First-principles data

Crystal	Symmetry	Theory	Remark	Result
Cu-Ag compound Cu$_3$Ag$_2$	No. 83	r2SCAN meta-GGA	-	unit cell volume (Z = 2) 138.4 Å³
samarium iridium boride (Sm$_2$IrB$_3$)	No. 191	r2SCAN meta-GGA	-	cell volume (Z = 2) 179.6 Å³; volume per atom 14.97 Å³
lanthanum copper oxytelluride	No. 129	PBE+D3	-	unit cell volume (Z = 2) 158.0 Å³; volume per atom 19.75 Å³
Pt2Cu2AsPS4	Cm	HSE06 hybrid DFT	-	unit-cell volume 340.0 Å³; number of formula units Z 2; volume per atom 17.00 Å³
strontium ruthenium rhodium germanide (Sr$_2$RuRhGe$_2$)	No. 115	PET-OMat-S (machine-learned potential)	doubtful: it relaxed to a cell whose proportions differ from the given one's by over 8%	volume of the conventional unit cell 152.7 Å³; number of atoms in the cell 6
ordered Mo$_{0.375}$W$_{0.625}$	No. 119	r2SCAN meta-GGA	-	conventional cell volume (16 atoms) 253.0 Å³
InAgRb$_2$Cl$_6$ double perovskite	No. 225	HSEsol	-	volume of the conventional unit cell (40 atoms) 1098 Å³; volume per atom 27.44 Å³
Sr2CuO3Cl	P4/nmm	r2SCAN+U+rVV10	-	unit cell volume (14 atoms) 213.4 Å³